{"formula": "HfZrO4", "sg": "I4_1/amd, tetragonal", "xc": "r²SCAN", "volume of the conventional unit cell (24 atoms) [Å³]": 259.5, "volume per atom [Å³]": 10.81}
{"formula": "Ti2Ta3C4F", "sg": "P3m1", "xc": "r2SCAN+rVV10", "unit cell volume [Å³]": 225.8, "number of atoms in the cell": 20}
{"formula": "W3Sn", "sg": "Pm-3n", "xc": "HSE", "unit cell volume [Å³]": 132.6, "number of atoms in the cell": 8, "volume per atom [Å³]": 16.57}
{"formula": "cubic K2SnCl6", "xc": "MACE-MPA-0 (machine-learned potential)", "unit cell volume (36 atoms) [Å³]": 1064}
{"formula": "ZrPd3Au2", "sg": "Cmmm, orthorhombic", "xc": "EAM (force field)", "cell volume [Å³]": 205.5, "number of formula units Z": 2, "volume per atom [Å³]": 17.13}
{"formula": "Er2Te4O11", "sg": "C2/c, monoclinic", "xc": "r²SCAN", "conventional cell volume (68 atoms) [Å³]": 969.0}
{"formula": "Te", "sg": "I4/mmm", "xc": "GGA-PBE", "volume of the unit cell (4 atoms) [Å³]": 128.7}
{"formula": "cubic GeTe", "sg": "Fm-3m, cubic", "xc": "r²SCAN", "unit cell volume (8 atoms) [Å³]": 213.6}
{"formula": "Ga5P2As3", "sg": "C2", "xc": "r²SCAN", "conventional cell volume (20 atoms) [Å³]": 433.9}
{"formula": "CaNpTiO6", "sg": "P-31c, trigonal", "xc": "r²SCAN", "volume of the unit cell (Z = 2) [Å³]": 244.4, "volume per atom [Å³]": 13.58}
{"formula": "Hf3Se4Te2", "sg": "P3m1", "xc": "HSE06+D3(BJ)", "unit cell volume [Å³]": 226.8, "number of atoms in the cell": 9, "volume per atom [Å³]": 25.20}
{"formula": "LuHfCuAl3", "sg": "R3m, rhombohedral", "xc": "r²SCAN", "volume of the unit cell (hexagonal axes) [Å³]": 310.5, "number of atoms in the cell": 18}
{"formula": "InBPAs", "sg": "Pmm2, orthorhombic", "xc": "GGA-PBEsol", "unit cell volume (4 atoms) [Å³]": 74.89}
{"formula": "Al4Se4TeS", "sg": "Pmm2", "xc": "PET-OMat-S+D3(BJ) (machine-learned potential)", "cell volume [Å³]": 540.0, "number of formula units Z": 2}
{"formula": "Zr2IrNi3", "sg": "R-3m, rhombohedral", "xc": "HSE", "cell volume V (hexagonal axes, 18 atoms) [Å³]": 260.3}
{"formula": "RbFeZnAs2", "sg": "I-4m2", "xc": "r²SCAN", "volume of the conventional unit cell (Z = 2) [Å³]": 238.4}
{"formula": "Sc4AsSe3", "sg": "Cmmm, orthorhombic", "xc": "LDA", "unit cell volume (16 atoms) [Å³]": 307.7}
{"formula": "InAlAs2", "sg": "Pmn2_1, orthorhombic", "xc": "GGA-PBEsol", "unit cell volume [Å³]": 203.0, "number of atoms in the cell": 8}
{"formula": "Ca2CuGa3Al4", "sg": "P-4m2, tetragonal", "xc": "vdW-DF3-opt1", "unit cell volume (Z = 1) [Å³]": 188.5, "volume per atom [Å³]": 18.85}
{"formula": "InAlP2", "sg": "Cm, monoclinic", "xc": "r²SCAN", "cell volume V [Å³]": 367.2, "number of atoms in the cell": 16}
{"formula": "CaBiO2I", "sg": "P2_1/m, monoclinic", "xc": "r2SCAN+rVV10", "volume of the unit cell [Å³]": 226.7, "number of formula units Z": 2}
{"formula": "GdPdBi", "sg": "F-43m, cubic", "xc": "HSE06+D3", "volume of the conventional unit cell [Å³]": 286.3, "number of formula units Z": 4, "volume per atom [Å³]": 23.86}
{"formula": "NaYTe2", "sg": "R-3m, rhombohedral", "xc": "r2SCAN+rVV10", "cell volume (hexagonal axes, Z = 3) [Å³]": 373.8}
{"formula": "Ti3AlC", "sg": "Pm-3m, cubic", "xc": "r²SCAN", "cell volume V [Å³]": 72.35, "number of atoms in the cell": 5}
{"formula": "IrP3O9", "sg": "P-1, triclinic", "xc": "r²SCAN", "volume of the unit cell [Å³]": 362.4, "number of atoms in the cell": 26}
{"formula": "LuCoGa5", "sg": "P4/mmm, tetragonal", "xc": "GGA-PBE", "conventional cell volume (Z = 1) [Å³]": 118.7}
{"formula": "Bi2ZnB2O7", "sg": "Pba2", "xc": "BEEF-vdW", "cell volume [Å³]": 610.6, "number of atoms in the cell": 48, "volume per atom [Å³]": 12.72}
{"formula": "D03 PrMg3", "xc": "r²SCAN", "unit cell volume (Z = 4) [Å³]": 409.1}
{"formula": "CsBaPaO4", "sg": "I4mm", "xc": "r²SCAN", "volume of the conventional unit cell [Å³]": 278.0, "number of formula units Z": 2, "volume per atom [Å³]": 19.86}
{"formula": "SrTiF6", "sg": "Fm-3m", "xc": "r2SCAN+U", "cell volume V [Å³]": 631.0, "number of formula units Z": 4, "volume per atom [Å³]": 19.72}
{"formula": "La2Cu", "sg": "R-3m, rhombohedral", "xc": "r²SCAN", "volume of the conventional unit cell (hexagonal axes, Z = 3) [Å³]": 263.3}
{"formula": "Sn4TeS7", "sg": "P3m1, trigonal", "xc": "rVV10", "volume of the unit cell [Å³]": 300.0, "number of atoms in the cell": 12}